MnBaLi3N3 (R-3) was studied in r²SCAN, where its cell volume per atom equals 12.6 Å3/atom.

BiSbSTe2 (Cm) was studied in r2SCAN+D3(BJ), where its cell volume per atom equals 30.9 Å3/atom.